Ba2Ni(OH)6 (P21/c) / HSE06, on the structure from r2SCAN+U, of the electrons alone, at long wavelengths / optical birefringence: 0.010 / index of refraction (n): 1.729
Sr3Au2Al9 (Immm) / r2SCAN meta-GGA / N(EF) with SOC: 0.35 per eV per atom